Formula	Symmetry	Functional	d_NN(Ca–N) [Å]	d_NN(Ca–S) [Å]
Ca8N4S	F-43m, #216	r2SCAN meta-GGA	2.46	2.64